Calculated properties

Compound  Symmetry  Method  Hull distance [meV atom⁻¹]  Cohesive energy (E_coh) [eV per atom]  DOS at the Fermi level [per eV per atom]  Sommerfeld constant without mass enhancement [mJ/(mol K²)]  Density ρ [g/cm^3]
CaMgCuGe2  I-4m2  DFT-r2SCAN  34  3.53  0.20  2.40  4.70
SrScCu2  P4/mmm, tetragonal  DFT-r2SCAN  120  3.47  0.91  8.60  5.09